First-principles data

1. hexagonal GaCo₃(10-10) (No. 194): RPBE RPBE ΔE_ads(*N) 0.03 eV
2. monoclinic AgRh₂La₂ (No. 10), (001) biaxial strain, ε = -2.4%: HSE06 computed energy band gap 0.00 eV